Simulation summary

Hf2PtAl (Amm2) by DFT (r2SCAN) → volume of the conventional unit cell 150.2 Å³, number of formula units Z 2